Computed values

optPBE-vdW run on chalcopyrite AgInSe2 [I-42d] finished: lowest q = 0 optical phonon frequency ν_opt (minus sign if imaginary) = 21.81 1/cm
SevenNet-0 (machine-learned potential) run on ordered Sc2Hf0.5Zr0.5Co3 [I4/mmm] finished: lowest q = 0 optical phonon frequency ν_opt (minus sign if imaginary) = -26.40 1/cm
DFT-r2SCAN run on LaVO4 [I41/a] finished: lowest q = 0 optical phonon frequency ν_opt (minus sign if imaginary) = 105.6 1/cm
DFT-PBEsol run on PdP2O6 [Pmna], +1.5% uniaxial strain along [100] finished: lowest q = 0 optical phonon frequency ν_opt (minus sign if imaginary) = 47.33 1/cm